DFT results

Na$_3$BaSr$_2$Sb$_3$ [Amm2] by r2SCAN+rVV10 => unit-cell volume (Z = 2) 586.6 Å³, volume per atom 32.59 Å³
Cu2Al2CrSe5 [C2] by r2SCAN+rVV10 => unit-cell volume 433.6 Å³, number of formula units Z 2
CsNaIn2Br4 [P2/m] by MACE-MPA-0 (machine-learned potential) => unit-cell volume 317.1 Å³, number of formula units Z 1
TaVCu$_6$Zn$_4$ [I4/mmm] by SOGGA => unit-cell volume 301.7 Å³, number of atoms in the cell 24
ilmenite-type CaSnO$_3$ by MACE-MPA-0 (machine-learned potential) => unit-cell volume (hexagonal axes) 415.6 Å³, number of atoms in the cell 30, volume per atom 13.85 Å³
Li$_2$BaIn [Pmmn] by DFT-r2SCAN => unit-cell volume 241.0 Å³, number of atoms in the cell 8
CaTiN$_2$ [Pmmn] by DFT-HSE06 => unit-cell volume 106.6 Å³, number of atoms in the cell 8, volume per atom 13.32 Å³
hexagonal K3Bi [P63/mmc] by r2SCAN+rVV10 => unit-cell volume 352.5 Å³, number of atoms in the cell 8
HgGe$_2$S$_2$ [R$\bar{3}$m] by DFT-r2SCAN => unit-cell volume (hexagonal axes) 362.8 Å³, number of atoms in the cell 15, volume per atom 24.18 Å³
In$_3$GaP$_3$Sb [Cm] by r2SCAN+D3(BJ)-ATM+SOC => unit-cell volume (16 atoms) 417.1 Å³
Ag2Ga2TeSe3 [C2] by r2SCAN+rVV10 => unit-cell volume 413.0 Å³, number of formula units Z 2
Sn$_3$Cu$_2$AgS$_8$ [R$\bar{3}$m] by r2SCAN+SOC => unit-cell volume (hexagonal axes) 903.9 Å³, number of atoms in the cell 42, volume per atom 21.52 Å³
NbP [I41md] by MACE-MPA-0 (machine-learned potential) => unit-cell volume (Z = 4) 124.3 Å³
Si3Ge5 [P-43m] by PET-MAD-S 1.6 (machine-learned potential) => unit-cell volume 174.1 Å³, number of formula units Z 1, volume per atom 21.76 Å³
Be [P6$_3$/mmc] by PET-OMAD-S (machine-learned potential) => unit-cell volume (2 atoms) 15.64 Å³, volume per atom 7.821 Å³
Ga4SbP3 [P-43m] by DFT-PBE => unit-cell volume 183.6 Å³, number of formula units Z 1